Computed values

Cu2 Pd1 Pt5 in I4/mmm / PBEsol / cell volume per atom: 14.1 Å^3/atom
Ti4Nb5In2 in C2/m / r2SCAN / cell volume per atom: 18.2 Å^3/atom